At the CAM-B3LYP level, Cs2 F6 In1 Rb1 [Fm-3m] shows a computed smallest direct gap of 10.98 eV.